AgZr<sub>4</sub>InC<sub>2</sub> (P-6m2) by PET-MAD-S 1.6 (machine-learned potential) → cell volume 143.2 Å³, number of formula units Z 1
ZrWN<sub>2</sub> (R-3m) by DFT (PBEsol) → conventional cell volume (hexagonal axes) 129.4 Å³, number of formula units Z 3